Simulation summary

We ran DFT (r2SCAN) on In₁₁MgBa (C2/m) and found that its B0 is 39 GPa.
We ran r²SCAN+rVV10 on C4H8Li2O8 (P-1) and found that its B0 is 34 GPa.
We ran DFT (r2SCAN) on WMgN₂ (R3m) and found that its B0 is 274 GPa.
When Ag₂LaSrSi₂ (P3̄m1) is calculated with hybrid DFT (HSE06), the B0 is 63 GPa.
When c-zirconium(IV) nitride is calculated with DFT (r2SCAN), the B0 is 194 GPa. In experiments on Zr3N4 (I-43d), the bulk modulus is 219 GPa (cubic (c-Zr3N4)).
When Pt7Ag2 (P-31m) is calculated with EAM (force field), the B0 is 250 GPa.
When YAgSe2 (R-3m) is calculated with SevenNet-0 (machine-learned potential), the B0 is 58 GPa.
We ran HSE03 on ordered Ba₀.₅Ca₀.₅HOAt (Cm) and found that its B0 is 22 GPa.